compound & space group & case & theory & remark & result \\
\hline
ErNi4Cd & F-43m & - & DFT (PBEsol) & doubtful & electronic density of states near the Fermi level (within about 0.4 eV) 1.643 states/eV per atom \\
Ti$_5$Nb$_3$N$_8$ & P$\bar{1}$ & niobium-site molybdenum (Mo$_{Nb}$) (site 1 of 2), site fraction 1/6 & DFT (r2SCAN) & - & ΔE$_{sub}$ 1.74 eV \\
MgRuB & Fddd & - & DFT (r2SCAN) & - & average QTAIM charge of Mg 1.56 e; average QTAIM charge of Ru -0.92 e; average QTAIM charge of B -0.64 e \\
LiBe$_2$GaSe$_4$ & Pmn2$_1$ & - & r²SCAN+rVV10 & - & theoretical direct band gap 3.11 eV \\
SrSnSe$_2$ & P2$_1$/m & - & r²SCAN+rVV10 & - & cell volume per atom 29.2 Å3/atom \\
ZnO & - & pair made of zinc-site copper and the zinc self-interstitial (Cu$_{Zn}$–Zn$_{i}$) & DFT (r2SCAN) & Cu_Zn–Zn_i(+2) has rearranged away from the named sites & (+/2+) double donor level above the valence band -0.37 eV \\
Li5US5 & C2/m, No. 12 & - & DFT (r2SCAN) & - & conduction-band effective mass 7.90 m₀ \\
Ni$_4$RhCu$_3$ & P2/c & - & DFT (r2SCAN) & - & 3d orbital population per Ni atom (occupied states) 8.8; occupied Ni 3d band center relative to the Fermi level -2.03 eV; 4d orbital population per Rh atom (occupied states) 8.5; occupied Rh 4d band center relative to the Fermi level -2.85 eV; 3d orbital population per Cu atom (occupied states) 9.7; occupied Cu 3d band center relative to the Fermi level -2.98 eV \\
orthorhombic perovskite BaZrS$_3$ & - & valence-band holes & HSE06 + spin-orbit coupling & - & thermoelectric power (TEP) at 600 K with doping of 1e+18 per cubic centimetre 733 μV/K; thermoelectric power (TEP) at 600 K with doping of 1e+19 per cubic centimetre 535 μV/K; thermoelectric power (TEP) at 600 K with doping of 1e+20 per cubic centimetre 343 μV/K; thermoelectric power (TEP) at 600 K with doping of 1e+21 per cubic centimetre 169 μV/K \\
HgAlSe & P$\bar{6}$m2 & - & DFT (PBEsol) & without LO-TO splitting & maximum zone-center phonon frequency (no LO-TO splitting) 391 cm⁻¹ \\
ZnMnSe$_2$ & R3m & - & DFT (r2SCAN) & - & Pugh's ratio B/G 2.75; speed of longitudinal sound waves 4.22 km s⁻¹; shear sound velocity 2.09 km s⁻¹; average speed of sound 2.34 km s⁻¹; Debye temperature θ$_D$ 242 K; minimum lattice thermal conductivity κ$_{min}$ 0.56 W/m·K \\
LaRu2Ge2B & P4/mmm & - & DFT (r2SCAN) & - & absorptive part of the interband relative permittivity at 0.5 eV 31; absorptive part of the interband relative permittivity at 0.75 eV 26; absorptive part of the interband relative permittivity at 1 eV 20; absorptive part of the interband relative permittivity at 1.25 eV 19; absorptive part of the interband relative permittivity at 1.5 eV 18; absorptive part of the interband relative permittivity at 2 eV 12 \\
SrTl$_2$Po$_2$ & R$\bar{3}$m & - & r²SCAN+rVV10 shifted to the HSE06 gap & - & theoretical offset of the absorption onset above the band gap 0.66 eV; absorption threshold for vertical transitions at α = 10 μm⁻¹ 2.34 eV; direct absorption coefficient at 589 nm 3.4 per μm; theoretical maximum power conversion efficiency of a 0.5 μm thick solar cell from direct absorption 14.2 % \\
La2Pt4AuAl3 & P-4m2 & - & DFT (r2SCAN) & - & unscreened Drude plasma frequency ħω_p 3.81 eV; lowest bare plasma energy over all polarisations 3.11 eV; lowest plasmon frequency 13.08 eV; quasi-static Q$_{LSPR}$ (−ε$_1$/ε$_2$) at 633 nm 0.38; solar-weighted absorptance of an optically thick sample 39 %; visible light transmittance of a 10 nm film 36 % \\
Ti$_5$GeSi$_2$ & Cmcm & - & phonons alone in r²SCAN, at 300 K & - & r2SCAN electron mean free path at 300 K 4.5 nm \\
SrPbF$_6$ & R$\bar{3}$ & applied [1$\bar{1}$00]–[11$\bar{2}$0] shear of +4.5% & DFT (r2SCAN) & - & frequency of the lowest Γ-point optical mode (negative values denote imaginary frequencies) 30.84 cm⁻¹; relative permittivity ε$_r$ (electronic contribution, averaged over directions) 1.959; directionally averaged long-wavelength refractive index 1.400 \\
(C6H12N10)Cl2 & P-1 & - & hybrid DFT (HSE06) & - & theoretical direct band gap 3.18 eV; theoretical electronic band gap E$_g$ with SOC included 3.01 eV \\
Y5Ge6 & Cmmm & - & DFT (r2SCAN) & - & absorptive part of the interband relative permittivity at 3 eV 16; absorptive part of the interband relative permittivity at 5 eV 8.7 \\
MgO & Fm-3m & Li on Mg's site next to a vacancy of O & hybrid DFT (HSE06) & - & (0/+) donor level above the valence band 3.24 eV; (0/+) donor level below the conduction band 3.30 eV; (−/0) acceptor level above the valence band 4.45 eV; (−/0) acceptor level below the conduction band 2.09 eV \\
BaSr$_2$Sb$_2$ & P$\bar{3}$m1 & electron transport & r²SCAN + spin-orbit coupling & - & thermoelectric power (TEP) at 600 K with doping of 1e+18 per cubic centimetre -636 μV/K; thermoelectric power (TEP) at 600 K with doping of 1e+19 per cubic centimetre -438 μV/K; thermoelectric power (TEP) at 600 K with doping of 1e+20 per cubic centimetre -247 μV/K; thermoelectric power (TEP) at 600 K with doping of 1e+21 per cubic centimetre -95 μV/K \\
YMg$_7$ & P$\bar{6}$m2 & - & DFT (r2SCAN) & - & unscreened Drude plasma frequency ħω_p 4.55 eV; lowest bare plasma energy over all polarisations 4.29 eV; lowest plasmon frequency 11.01 eV; quasi-static Q$_{LSPR}$ (−ε$_1$/ε$_2$) at 633 nm 1.6; solar-weighted absorptance of an optically thick sample 22 %; visible light transmittance of a 10 nm film 30 % \\
SrMg$_9$Al$_2$ & I4$_1$/amd & (110) facet, SrMg-terminated, with 2 Mg beneath and, on the other side, terminated by 2 Mg, with 2 Mg and 2 Al beneath & DFT (r2SCAN) & - & mean surface excess energy per unit area 0.76 J/m^2; mean direction-averaged surface stress (tensile positive) 0.8 N/m \\
TlHSe & P-1 & - & PET-MAD-S 1.6+D3(BJ) (machine-learned potential) & - & frequency of the lowest Γ-point optical mode (negative values denote imaginary frequencies) 29.05 cm⁻¹ \\
K$_3$Mn$_2$S$_4$ & C2/c & - & r²SCAN+rVV10 & - & maximum spin moment within an atomic sphere 3.80 μB; energy difference E$_{non}$-AM − E$_{AM}$ between the most stable non-altermagnetic and altermagnetic orders -126 meV per magnetic atom \\
C54 TiGe$_2$ & - & uniaxial [001] strain of -0.5% & hybrid DFT (HSE06) & - & electronic density of states near the Fermi level (within about 0.2 eV) 0.267 states/eV per atom; total energy per atom referenced to zero strain 0.246 meV/atom; uniaxial stress (tension positive) -1.283 GPa \\
Sr2MgNi4Sn3 & P-4m2 & - & DFT (r2SCAN) & - & plasma frequency ω$_p$ 3.96 eV; rms electron group velocity at E$_F$ 4.32 ×10⁵ m/s; bulk resistivity × electron mean free path 14.5 ×10⁻¹⁶ Ω m²; ħω_p,min 3.25 eV; maximum Drude plasma frequency 4.28 eV; figure of merit ρλ along the optimal transport axis 12.0 ×10⁻¹⁶ Ω m² \\
BaSeS & Cccm & - & hybrid DFT (HSE06) & - & theoretical direct band gap 1.89 eV; theoretical electronic band gap E$_g$ with SOC included 1.56 eV \\
Bi$_2$Se$_3$ & C2/m & - & HSE06 + spin-orbit coupling & - & largest principal value of the undoped σ/τ tensor at 300 K 4.6e-05 ×10¹⁸ per Ω m s; largest principal value of the undoped σ/τ tensor at 600 K 0.031 ×10¹⁸ per Ω m s; largest principal value of the undoped σ/τ tensor at 900 K 0.36 ×10¹⁸ per Ω m s; intrinsic conductivity per relaxation time σ/τ at 300 K along the second most conductive axis 4.3e-05 ×10¹⁸ per Ω m s; intrinsic conductivity per relaxation time σ/τ at 600 K along the second most conductive axis 0.031 ×10¹⁸ per Ω m s; intrinsic conductivity per relaxation time σ/τ at 900 K along the second most conductive axis 0.35 ×10¹⁸ per Ω m s \\
DyCo2Ge2 & I4/mmm, No. 139 & - & DFT (PBEsol) & - & Δω = ω(compressed) − ω$_0$ of the highest Raman-active mode at 1% linear compression 15.1 cm⁻¹ \\
SiAs$_4$Se$_8$ & F$\bar{4}$3m & electron transport & r²SCAN + spin-orbit coupling & The undoped crystal's own electrons and holes change the coefficient by 10 μV/K or more up to 10¹⁹ per cm³ at 900 K, and the second set's often at heavier doping and lower temperature too. Those values hang on the gap, and on giving electrons and holes the same relaxation time. r2SCAN usually makes a gap too narrow. HSE06 gives these bands a gap of 0.98 eV & thermoelectric power (TEP) at 900 K with doping of 1e+18 per cubic centimetre -248 μV/K; thermoelectric power (TEP) at 900 K with doping of 1e+19 per cubic centimetre -353 μV/K; thermoelectric power (TEP) at 900 K with doping of 1e+20 per cubic centimetre -190 μV/K; thermoelectric power (TEP) at 900 K with doping of 1e+21 per cubic centimetre -54 μV/K \\
SnBr$_2$ & Pnma & uniaxial [001] strain of +3% & r²SCAN+rVV10 & - & cell volume per atom 31.5 Å3/atom \\
Hg$_4$Cd$_4$PoTe$_7$ & F$\bar{4}$3m & - & r²SCAN+rVV10 & - & enthalpy of formation -0.31 eV per atom \\